Calculated properties

r²SCAN with spin–orbit coupling run on Ba4 Bi1 O1 Sb1 (I4mm, tetragonal) (remark: The undoped crystal's own electrons and holes change the coefficient by 10 μV/K or more up to 10¹⁹ per cm³ at 900 K, and the second set's often at heavier doping and lower temperature too. Those values hang on the gap, and on giving electrons and holes the same relaxation time. r2SCAN usually makes a gap too narrow. HSE06 gives these bands a gap of 0.70 eV) finished: S_a (undoped, 300 K) = 21 μV/K, S_a (undoped, 900 K) = -18 μV/K, undoped c-axis Seebeck coefficient at 300 K = -400 μV/K, undoped c-axis Seebeck coefficient at 600 K = -333 μV/K, undoped c-axis Seebeck coefficient at 900 K = -289 μV/K
r²SCAN with spin–orbit coupling run on Cd2 O1 S1 (Cmc2₁, orthorhombic) (remark: The undoped crystal's own electrons and holes change the coefficient by 10 μV/K or more up to 10¹⁸ per cm³ at 600 K and up to 10¹⁹ at 900 K, and the second set's often at heavier doping and lower temperature too. Those values, of which some even have their sign reversed, hang on the gap, and on giving electrons and holes the same relaxation time. r2SCAN usually makes a gap too narrow. HSE06 gives these bands a gap of 1.06 eV) finished: Seebeck coefficient at zero doping and T = 300 K = -513 μV/K, Seebeck coefficient at zero doping and T = 600 K = -228 μV/K, Seebeck coefficient at zero doping and T = 900 K = -141 μV/K
r²SCAN with spin–orbit coupling run on Ba2 Bi2 O2 S3 (C2/m, monoclinic) finished: undoped Seebeck coefficient along the best-conducting direction at 900 K = -478 μV/K, undoped Seebeck coefficient along the second-best conducting direction at 900 K = 975 μV/K, intrinsic Seebeck coefficient along the least conductive principal axis at 900 K = 902 μV/K
r²SCAN with spin–orbit coupling run on AlB2-type zirconium diboride (remark: The undoped crystal's own electrons and holes change the coefficient by 10 μV/K or more up to 10²¹ per cm³ at 300 K, up to 10²¹ at 600 K and up to 10²¹ at 900 K, and the second set's often at heavier doping and lower temperature too. Those values, of which some even have their sign reversed, hang on the overlap, and on giving electrons and holes the same relaxation time. r2SCAN can close a real gap. HSE06 gives these bands no gap) finished: S_a (undoped, 300 K) = -11 μV/K, S_a (undoped, 600 K) = -22 μV/K, S_a (undoped, 900 K) = -32 μV/K, undoped c-axis Seebeck coefficient at 300 K = -11 μV/K, undoped c-axis Seebeck coefficient at 600 K = -23 μV/K, undoped c-axis Seebeck coefficient at 900 K = -34 μV/K
r²SCAN with spin–orbit coupling run on marcasite-type osmium ditelluride (remark: The undoped crystal's own electrons and holes change the coefficient by 10 μV/K or more up to 10¹⁹ per cm³ at 900 K, and the second set's often at heavier doping and lower temperature too. Those values hang on the gap, and on giving electrons and holes the same relaxation time. r2SCAN usually makes a gap too narrow. HSE06 gives these bands a gap of 1.07 eV) finished: S_a (undoped, 600 K) = -43 μV/K, S_a (undoped, 900 K) = -95 μV/K, b-axis Seebeck coefficient α_b (undoped, T = 600 K) = -45 μV/K, b-axis Seebeck coefficient α_b (undoped, T = 900 K) = -22 μV/K, undoped c-axis Seebeck coefficient at 600 K = -200 μV/K, undoped c-axis Seebeck coefficient at 900 K = -138 μV/K
r²SCAN with spin–orbit coupling run on Ba1 Bi1 Cu1 (P6₃/mmc, hexagonal) (remark: The undoped crystal's own electrons and holes change the coefficient by 10 μV/K or more up to 10²⁰ per cm³ at 300 K, up to 10²⁰ at 600 K and up to 10²⁰ at 900 K, and the second set's often at heavier doping and lower temperature too. Those values, of which some even have their sign reversed, hang on the overlap, and on giving electrons and holes the same relaxation time. r2SCAN can close a real gap) finished: Seebeck coefficient at zero doping and T = 300 K = -21 μV/K, Seebeck coefficient at zero doping and T = 600 K = -22 μV/K, Seebeck coefficient at zero doping and T = 900 K = -18 μV/K
r²SCAN with spin–orbit coupling run on defect chalcopyrite mercury indium selenide (remark: The undoped crystal's own electrons and holes change the coefficient by 10 μV/K or more up to 10¹⁸ per cm³ at 900 K, and the second set's often at heavier doping and lower temperature too. Those values hang on the gap, and on giving electrons and holes the same relaxation time. r2SCAN usually makes a gap too narrow. HSE06 gives these bands a gap of 1.33 eV) finished: Seebeck coefficient at zero doping and T = 600 K = -586 μV/K, Seebeck coefficient at zero doping and T = 900 K = -392 μV/K
r²SCAN with spin–orbit coupling run on chalcopyrite magnesium silicon phosphide finished: Seebeck coefficient at zero doping and T = 900 K = -466 μV/K